Computed values

[HSE] amorphous Al3O3N, interstitial Li, mean over sites (remark: this method failed its lab check in oxides; a learned potential made the glass; often metastable; the carrier often lies away from the defect): transition level above valence band (+1/0) = 4.55 eV, transition level below conduction band (+1/0) = 0.02 eV
[r2SCAN + SOC] Rh2Th in P63/mmc (remark: The undoped crystal's own electrons and holes change the coefficient by 10 μV/K or more up to 10²¹ per cm³ at 300 K, up to 10²¹ at 600 K and up to 10²¹ at 900 K, and the second set's often at heavier doping and lower temperature too. Those values, of which some even have their sign reversed, hang on the overlap, and on giving electrons and holes the same relaxation time. HSE06 gives these bands no gap): undoped Seebeck coefficient with scattering by density of states (300 K) = 38 μV/K, undoped Seebeck coefficient with scattering by density of states (600 K) = 54 μV/K, undoped Seebeck coefficient with scattering by density of states (900 K) = 43 μV/K
[r2SCAN+rVV10] AgAuF4 in C2/c: bulk over shear modulus = 3.50, longitudinal sound speed = 2.80 km/s, transverse sound speed = 1.27 km/s, mean sound speed = 1.44 km/s, Debye temperature = 179 K, minimum lattice thermal conductivity = 0.52 W/(m K)
[r²SCAN] B19 PtTi: formation energy = -1.00 eV per atom
[r2SCAN+D3(BJ)-ATM+SOC] SnAu5 in R32, +1.5% [0001] uniaxial strain: density of states within about 0.2 eV of the Fermi level = 0.256 states/eV per atom
[r²SCAN] Ir3Ga2Al in P4/mmm (remark: metallic, and in good metals electrons carry most of the heat): electronic thermal conductivity by Wiedemann Franz at 300 K = 64 W/(m K), bulk over shear modulus = 2.98, longitudinal sound speed = 4.90 km/s, transverse sound speed = 2.36 km/s, mean sound speed = 2.65 km/s, Debye temperature = 330 K, minimum lattice thermal conductivity = 0.93 W/(m K)
[GGA-PBEsol] Ag2GaBS4 in I-4: elastic Debye temperature = 279.8 K
[r²SCAN] Ni16Ti7Sc6 in Fm-3m: mean Bader charge (Sc) = 1.49 e, mean Bader charge (Ti) = 1.24 e, mean Bader charge (Ni) = -1.08 e
[PET-OMAD-S (machine-learned potential)] Ag6Mg4SrBa in P6/mmm, (10-10)-plane biaxial strain: +4.5%: energy relative to the unstrained cell = 20.61 meV/atom, mean in-plane stress, positive in tension = 3.115 GPa
[HSE] MgZn2Br6·6H2O in Immm: calculated least direct gap = 5.09 eV, calculated band gap with spin-orbit coupling = 4.96 eV, calculated least direct gap with spin-orbit coupling = 4.96 eV
[optB86b-vdW] InAsSe in Pnma: volume = 26.7 Å³ per atom
[r2SCAN+rVV10] UY2Ca3As6 in C2/m: energy above hull = 29 meV/atom, cohesive energy = 4.76 eV/atom, density = 5.43 g/cm³, formation energy with spin-orbit coupling = -1.473 eV/atom